When Ba2LaIrO6 (Fm-3m) is calculated with PW91, the magnetic moment is 2.0 μB per formula unit. When cadmium phosphorus triselenide (Cd2P2Se6) (C2/c) is calculated with r2SCAN+rVV10, the magnetic moment is 0.00 μB per formula unit. When MnFe2Ge3 (Cmmm) is calculated with PBEsol+SOC (remark: other calculations of this phase find no net moment), the magnetic moment is 4.85 μB per formula unit. We ran OFR2 on Mg2TiAu3 (P4/mmm) (remark: other calculations of this phase find no net moment) and found that its magnetic moment is 0.98 μB per formula unit. When sodium lutetium fluoride (NaLuF4) (P21/c) is calculated with r²SCAN, the magnetic moment is 0.00 μB per formula unit. When MgSb2Se2S2 (R-3m) is calculated with r2SCAN+rVV10, the magnetic moment is 0.00 μB per formula unit. We ran r²SCAN on Sr4ZnIr3O12 (P-1) and found that its magnetic moment is 5.0 μB per formula unit. When Fe4CoPd2Ni (I4/mmm) is calculated with LDA (remark: another spin order may be lower), the magnetic moment is 13.34 μB per formula unit.